- Mg5Al3 in Amm2: MACE-MPA-0 (machine-learned potential) cell volume 322.9 Å³, number of formula units Z 2, volume per atom 20.18 Å³
- Al3BAs4 in Cm: PBE unit-cell volume (16 atoms) 336.7 Å³, volume per atom 21.04 Å³
- MgHg3Se4 in Pc: BEEF-vdW unit cell volume 490.5 Å³, number of formula units Z 2
- NbWAl in P-6m2: r2SCAN unit cell volume 50.16 Å³, number of atoms in the cell 3, volume per atom 16.72 Å³
- CdBeS2 in Pca21: r2SCAN+rVV10 cell volume (Z = 8) 603.5 Å³
- PbTeO3 in P41: r2SCAN unit cell volume (Z = 4) 345.2 Å³
- ordered Mg0.4Cd0.6S0.2Te0.8 in Cm: r2SCAN cell volume V 643.9 Å³, number of atoms in the cell 20
- Hf3Os5Ga2 in R-3m: r2SCAN unit cell volume (hexagonal axes) 473.7 Å³, number of atoms in the cell 30
- VSi in Amm2: PBE unit cell volume 53.17 Å³, number of formula units Z 2, volume per atom 13.29 Å³
- GdScS3 in Pnma: r2SCAN unit cell volume (20 atoms) 431.4 Å³
- LuMnSi in Pnma: r2SCAN cell volume V (Z = 4) 214.2 Å³, volume per atom 17.85 Å³
- MnCoGe in P63/mmc: LDA unit-cell volume 67.73 Å³, number of formula units Z 2, volume per atom 11.29 Å³
- Ni2BC in P-1: r2SCAN cell volume 67.21 Å³, number of atoms in the cell 8, volume per atom 8.402 Å³
- CdInBr3 in Cmcm: r2SCAN+rVV10 unit-cell volume (20 atoms) 591.6 Å³
- TiAgIr2 in P4/mmm: PET-OMat-S (machine-learned potential) unit cell volume 60.79 Å³, number of atoms in the cell 4
- CsTa3O6(SeO3)2 in P-3m1: HSE06+D3 volume of the conventional unit cell 274.7 Å³, number of atoms in the cell 18